PdAgF₆ (Cc) by r²SCAN => DOS effective mass m_d* of the conduction band 12 mₑ, effective density of states in the conduction band at 300 K 1.1e+21 per cm³, splitting between the lowest CB and the next like-spin CB 0.00 eV, opposite-spin CB edge relative to the overall CB minimum 1.24 eV, m_h 14 mₑ, valence band DOS mass 10 mₑ